Computed values

| Formula | Symmetry | System | Functional | Remark | Result |
|---|---|---|---|---|---|
| V2WRu9 | No. 160 | - | r2SCAN | - | electric field gradient (EFG) Vzz at tungsten nuclei -2.44 ×10²¹ V/m²; asymmetry parameter of the electric field gradient at W 0.00 |
| a-O0.4545Hf0.1818Si0.1818N0.1818 | - | nickel-for-silicon substitution | HSE06 | this method missed its lab check in oxides; a learned potential made the glass | σ[ε_vert(-1→-2) − E_VBM] over sites 0.18 eV; σ[ε_vert(-2→-1) − E_VBM] over sites 0.33 eV; σ[ε_vert(-3→-2) − E_VBM] over sites 0.56 eV |